First-principles data

When BaNiIn6 (space group P4/mmm) is calculated with DFT-r2SCAN (remark: metallic, and in good metals electrons carry most of the heat), the bulk modulus divided by modulus of rigidity is 1.95, the longitudinal wave velocity is 3.54 km s⁻¹, the transverse acoustic velocity is 1.95 km s⁻¹, the average speed of sound is 2.18 km s⁻¹, the characteristic Debye temperature Θ is 220 K and the minimum lattice contribution to the thermal conductivity is 0.48 W/(m·K). When GaCr3TiSe8 (space group R3m) is calculated with DFT-r2SCAN, the bulk modulus divided by modulus of rigidity is 1.77, the longitudinal wave velocity is 4.35 km s⁻¹, the transverse acoustic velocity is 2.47 km s⁻¹, the average speed of sound is 2.75 km s⁻¹, the characteristic Debye temperature Θ is 293 K and the minimum lattice contribution to the thermal conductivity is 0.66 W/(m·K). When ytterbium diiodide (space group P-3m1) is calculated with r2SCAN+rVV10, the bulk modulus divided by modulus of rigidity is 1.65, the longitudinal wave velocity is 2.12 km s⁻¹, the transverse acoustic velocity is 1.23 km s⁻¹, the average speed of sound is 1.36 km s⁻¹, the characteristic Debye temperature Θ is 120 K and the minimum lattice contribution to the thermal conductivity is 0.22 W/(m·K). When MnGe3Br8 (space group R-3m) is calculated with r2SCAN+U+rVV10, the bulk modulus divided by modulus of rigidity is 1.95, the longitudinal wave velocity is 2.76 km s⁻¹, the transverse acoustic velocity is 1.52 km s⁻¹, the average speed of sound is 1.70 km s⁻¹, the characteristic Debye temperature Θ is 165 K and the minimum lattice contribution to the thermal conductivity is 0.34 W/(m·K).